Computed values

formula  space group  case  method  remark  result
Al6BP7  No. 160  neutral vacancy on the aluminum sublattice (site 2 of 6), cell size N_atoms = 42  r²SCAN  -  mean outward shift of the defect site's first shell of neighbours -0.162 Å; largest shift of a host atom 0.240 Å
La2Pd6Zn  P-3m1  neutral La vacancy, 27-atom cell  r²SCAN  -  mean outward shift of the defect site's first shell of neighbours -0.017 Å; largest shift of a host atom 0.143 Å
EuHg  No. 221  neutral antisite mercury on the europium sublattice, cell size N_atoms = 32  PBEsol  -  mean outward shift of the defect site's first shell of neighbours 0.032 Å; largest shift of a host atom 0.111 Å
CdHg2Te3  No. 156  neutral vacancy on the mercury sublattice (site 1 of 4), cell size N_atoms = 36  r²SCAN  -  mean outward shift of the defect site's first shell of neighbours -0.230 Å; largest shift of a host atom 0.313 Å
CsScS2  No. 160  neutral vacancy on the sulfur sublattice (site 2 of 2), cell size N_atoms = 28  r²SCAN  -  mean outward shift of the defect site's first shell of neighbours 0.197 Å; largest shift of a host atom 0.198 Å
SrCaMgPSb  No. 9  neutral antisite calcium on the strontium sublattice, cell size N_atoms = 30  r²SCAN  -  mean outward shift of the defect site's first shell of neighbours -0.044 Å; largest shift of a host atom 0.093 Å
ScHf3Ir12  No. 123  neutral vacancy on the iridium sublattice (site 4 of 5), cell size N_atoms = 32  r²SCAN  -  mean outward shift of the defect site's first shell of neighbours -0.021 Å; largest shift of a host atom 0.134 Å
ordered MoS1.25Te0.75  No. 6  neutral antisite tellurium on the sulfur sublattice (site 5 of 5), cell size N_atoms = 24  r2SCAN+D3(BJ)  -  mean outward shift of the defect site's first shell of neighbours 0.065 Å; largest shift of a host atom 0.116 Å
BiP  No. 10  neutral vacancy on the bismuth sublattice, cell size N_atoms = 32  r²SCAN  doubtful: the result may have an error that comes from the set-up or the analysis  mean outward shift of the defect site's first shell of neighbours 0.034 Å